DFT results

Q: What does r2SCAN meta-GGA give for Sr<sub>3</sub>LaRhO<sub>6</sub> (R-3c)?
A: The mean Bader basin volume (Sr) is 16.4 Å³, the mean Bader basin volume (La) is 18.9 Å³, the mean Bader basin volume (Rh) is 11.6 Å³ and the mean Bader basin volume (O) is 13.9 Å³.

Q: What does r2SCAN meta-GGA give for ZrZn<sub>2</sub>Ga (P4/mmm)?
A: The mean Bader basin volume (Zr) is 14.8 Å³, the mean Bader basin volume (Zn) is 16.2 Å³ and the mean Bader basin volume (Ga) is 18.4 Å³.